{"formula": "Ag₃CuS₂", "sg": "I4₁/a", "xc": "r2SCAN meta-GGA", "hole effective mass in the ab plane [m0]": 1.2, "hole effective mass along the c axis [m0]": 1.5}
{"formula": "CsZn₄(BO₃)₃", "sg": "P2/c", "xc": "r2SCAN meta-GGA", "effective hole mass mh along the reciprocal axis a* [m0]": 2.4, "m*h,b [m0]": 4.2, "hole effective mass along the c axis [m0]": 21}
{"formula": "AcTcO₄Br", "sg": "C2/m", "xc": "r2SCAN meta-GGA", "mh at 2° to [100] [m0]": 47}
{"formula": "Ag₅In₂F₁₂", "sg": "C2/m", "xc": "r2SCAN meta-GGA", "m*h,b [m0]": 0.68, "mh* (10° from a*) [m0]": 34}
{"formula": "AgFeCr₂O₈", "sg": "P3̄m1", "xc": "r2SCAN+U", "hole effective mass in the ab plane [m0]": 13, "hole effective mass along the c axis [m0]": 12}
{"formula": "CsCu₂AtCl₂", "sg": "P2₁/m", "xc": "r2SCAN+rVV10", "hole effective mass at 4° from the c axis [m0]": 4.9, "m*h,b [m0]": 5.2, "mh* (4° from a*) [m0]": 17}
{"formula": "K₂(N₃)Cl", "sg": "P4/mbm", "xc": "r2SCAN meta-GGA", "hole effective mass in the ab plane [m0]": 1.2}
{"formula": "C₂H₅N₃S₂", "sg": "P2₁", "xc": "r2SCAN+rVV10", "m*h,b [m0]": 3.7, "mh at 9° to [100] [m0]": 4.5, "hole effective mass at 9° from the c* axis [m0]": 15}
{"formula": "Sn₂Te₅", "sg": "C2/m", "xc": "r2SCAN+rVV10", "mh at 4° to [100] [m0]": 0.044, "hole effective mass at 4° from the c* axis [m0]": 0.48, "m*h,b [m0]": 0.63}
{"formula": "Rb₂LiGaAs₂", "sg": "Ibam", "xc": "r2SCAN+rVV10", "hole effective mass along [100] [m0]": 0.44, "hole effective mass along the c axis [m0]": 0.99, "m*h,b [m0]": 7.8}
{"formula": "TlRh(SO₄)₂", "sg": "C2/m", "xc": "r2SCAN meta-GGA", "m*h,b [m0]": 1.3, "hole effective mass along the c axis [m0]": 3.0}
{"formula": "Bi₂ZnCoO₆", "sg": "R3", "xc": "r2SCAN+U", "hole effective mass in the ab plane [m0]": 8.1, "hole effective mass along the c axis [m0]": 6.6}
{"formula": "La₂PtO₂", "sg": "I4/mmm", "xc": "r2SCAN meta-GGA", "hole effective mass in the ab plane [m0]": 0.35}
{"formula": "PtSnO₄", "sg": "I4₁md", "xc": "r2SCAN meta-GGA", "hole effective mass in the ab plane [m0]": 2.6, "hole effective mass along the c axis [m0]": 3.5}
{"formula": "C₄H₁₀CaN₈O₆", "sg": "P1̄", "xc": "r2SCAN+rVV10", "effective hole mass at 16 degrees from the direction perpendicular to the a–c plane [m0]": 3.7, "mh at 6° to [100] [m0]": 5.2}
{"formula": "CsBrF₂", "sg": "Pnma", "xc": "r2SCAN meta-GGA", "hole effective mass along [100] [m0]": 10, "hole effective mass along the c axis [m0]": 20}
{"formula": "SrPb2O2Te", "sg": "P21/m", "xc": "r2SCAN+rVV10", "m*h,b [m0]": 0.49, "effective mass of holes at an angle of 18° to [101] [m0]": 0.85, "effective mass of holes at an angle of 17° to [101̄] [m0]": 1.2}
{"formula": "Y₂OBr₃", "sg": "C2/m", "xc": "r2SCAN+rVV10", "m*h,b [m0]": 4.8, "hole effective mass along [100] [m0]": 45}
{"formula": "SrCd₅Cl₁₂", "sg": "C2/m", "xc": "r2SCAN+rVV10", "hole effective mass along the c axis [m0]": 4.7, "effective hole mass mh along the reciprocal axis a* [m0]": 8.8, "m*h,b [m0]": 10}
{"formula": "Cs₂Ce₂HfS₆", "sg": "C2/m", "xc": "r2SCAN+rVV10", "m*h,b [m0]": 28, "hole effective mass along [100] [m0]": 34}
{"formula": "GaGeS", "sg": "R3̄m", "xc": "r2SCAN+rVV10", "hole effective mass in the ab plane [m0]": 0.26}
{"formula": "Be3(AsO4)2", "sg": "C2/c", "xc": "r2SCAN meta-GGA", "effective mass of holes at an angle of 24° to [101̄] [m0]": 7.9, "m*h,b [m0]": 16, "effective mass of holes at an angle of 7° to [101] [m0]": 20}
{"formula": "TlPbMnCl₆", "sg": "P1", "xc": "r2SCAN+U+rVV10", "effective mass of holes at an angle of 19° to [101̄] [m0]": 2.3, "mh* (22° from b) [m0]": 8.2, "effective mass of holes at an angle of 21° to [11̄1] [m0]": 12}
{"formula": "HgCd₄Cl₈", "sg": "C2/m", "xc": "r2SCAN+rVV10", "m*h,b [m0]": 0.61, "hole effective mass at 4° from the c* axis [m0]": 28}
{"formula": "PmScS₃", "sg": "Pnma", "xc": "r2SCAN meta-GGA", "m*h,b [m0]": 0.31, "hole effective mass along the c axis [m0]": 1.4, "hole effective mass along [100] [m0]": 1.7}
{"formula": "SrAsF₅", "sg": "Pbcm", "xc": "r2SCAN meta-GGA", "hole effective mass along the c axis [m0]": 1.6, "m*h,b [m0]": 5.3, "hole effective mass along [100] [m0]": 6.8}
{"formula": "ZnMn₂SnO₆", "sg": "R3", "xc": "r2SCAN+U", "hole effective mass in the ab plane [m0]": 1.2, "hole effective mass along the c axis [m0]": 1.6}
{"formula": "Al₄GeS₇", "sg": "Pmn2₁", "xc": "r2SCAN meta-GGA", "hole effective mass along the c axis [m0]": 1.8, "hole effective mass along [100] [m0]": 6.2, "m*h,b [m0]": 10}
{"formula": "Cr₂WF₈", "sg": "P1̄", "xc": "r2SCAN+U", "hole effective mass at 18° from the c axis [m0]": 7.3, "effective hole mass at 18 degrees from the direction perpendicular to the a–c plane [m0]": 21}
{"formula": "TbAl3Cl12", "sg": "P3112", "xc": "r2SCAN+rVV10", "hole effective mass in the ab plane [m0]": 33}
{"formula": "fibrous red phosphorus", "xc": "r2SCAN+rVV10", "mh* (31° from a*) [m0]": 0.55, "mh* (38° from b) [m0]": 1.1, "mh at 44° to [100] [m0]": 3.5}
{"formula": "La3MnFeS7", "sg": "P63", "xc": "r2SCAN meta-GGA", "hole effective mass in the ab plane [m0]": 5.8, "hole effective mass along the c axis [m0]": 7.1}